First-principles data

PBEsol run on BaSr2CaSe4 (P2/m), -3% uniaxial strain along [100], other dimensions held finished: lowest optical phonon at the zone centre (negative if imaginary) = 59.74 cm⁻¹
r2SCAN run on MoAu₆Zn (P4/mmm) finished: lowest optical phonon at the zone centre (negative if imaginary) = 51.24 cm⁻¹
PET-MAD-S 1.6 (machine-learned potential) run on Y2AgF8 (C2/m) finished: lowest optical phonon at the zone centre (negative if imaginary) = 62.08 cm⁻¹
r2SCAN+D3(BJ) run on silicon monophosphide (C2/m), +3% strain applied along the [010] axis finished: lowest optical phonon at the zone centre (negative if imaginary) = 98.30 cm⁻¹
PET-OMat-S (machine-learned potential) run on Al4P2AsSb (R3m) finished: lowest optical phonon at the zone centre (negative if imaginary) = 47.14 cm⁻¹, mean lattice thermal conductivity at 300 K = 24.13 W/(m K), lattice thermal conductivity across the c axis at 300 K = 30.53 W/(m K), lattice thermal conductivity along the c axis at 300 K = 11.32 W/(m K), mean lattice thermal conductivity at 300 K with a single isotope of each element = 24.31 W/(m K)
PBEsol run on Sc3InO (Pmmm) finished: lowest optical phonon at the zone centre (negative if imaginary) = 101.4 cm⁻¹, electron-phonon coupling constant λ = 0.258, electrons' mean free path at 300 K = 6.667 nm
rVV10 run on 2H-tantalum(IV) sulfide, +3% isotropic strain within the (0001) plane finished: lowest optical phonon at the zone centre (negative if imaginary) = 26.04 cm⁻¹
LDA run on Rb₂PdSSe (Imm2) finished: lowest optical phonon at the zone centre (negative if imaginary) = 58.90 cm⁻¹
r2SCAN run on Ba₂AgAs (Fm3̄m) finished: lowest optical phonon at the zone centre (negative if imaginary) = 69.71 cm⁻¹, mean lattice thermal conductivity at 300 K = 1.070 W/(m K), mean lattice thermal conductivity at 300 K with a single isotope of each element = 1.072 W/(m K)
SevenNet-0 (machine-learned potential) run on Na₂CdGeSe₂Te₂ (Fmm2) finished: lowest optical phonon at the zone centre (negative if imaginary) = -28.24 cm⁻¹
PBEsol run on ZrTaNb (P3m1) finished: lowest optical phonon at the zone centre (negative if imaginary) = 104.8 cm⁻¹
PET-MAD-S 1.6 (machine-learned potential) run on NbAu₂ (Immm) finished: lowest optical phonon at the zone centre (negative if imaginary) = 96.11 cm⁻¹
SevenNet-0 (machine-learned potential) run on Ag2Ge4Sb5As (Cm) finished: lowest optical phonon at the zone centre (negative if imaginary) = 24.64 cm⁻¹
r2SCAN run on Ba₂CuSeO₆ (Fm3̄m) finished: lowest optical phonon at the zone centre (negative if imaginary) = -54.56 cm⁻¹
r2SCAN run on ordered Ba₁.₅Sr₀.₅AuO₂Br (Cm) finished: lowest optical phonon at the zone centre (negative if imaginary) = 41.16 cm⁻¹, mean electronic relative permittivity = 3.620, long-wavelength refractive index (mean over directions) = 1.903
PBEsol run on TaIr (Pnma) finished: lowest optical phonon at the zone centre (negative if imaginary) = 80.65 cm⁻¹, electron-phonon coupling constant λ = 0.380, electrons' mean free path at 300 K = 4.449 nm